Computed values

VMoHfC<sub>2</sub> in R3m was studied in r2SCAN, where its ΔH<sub>f</sub> equals -0.6 eV atom⁻¹.

Sn<sub>3</sub>Ni<sub>4</sub>P<sub>9</sub> in R3 was studied in r2SCAN, where its ΔH<sub>f</sub> equals -0.2 eV atom⁻¹.

Within r2SCAN+rVV10, BiYBr<sub>6</sub> in R3 is found to have a ΔH<sub>f</sub> of -1.5 eV atom⁻¹.

Within PBE, PbMgSe<sub>2</sub> in R-3m (remark: doubtful: it includes the strain energy of another functional's geometry) is found to have a ΔH<sub>f</sub> of -0.9 eV atom⁻¹.